Calculations on a P(S) center in N₃SO₂F (space group Cc, No. 9) with r2SCAN+rVV10, against HSE06's band edges yield an ionization energy of the deepest defect level, measured from the nearer band edge of 2.42 eV, a defect acceptor level above the valence band edge of 2.42 eV, a classical energy barrier to non-radiative capture at the defect of 4.40 eV and a peak position of the acceptor luminescence band of 3.11 eV.
Calculations on a Beᵢ center in ordered Mg₂.₅Zn₀.₅N₂ (space group Pmmn, No. 59) with a hydrogen-like model (on r2SCAN's band mass) (remark: a hydrogen-like estimate) yield an ionization energy of the deepest defect level, measured from the nearer band edge of 0.06 eV.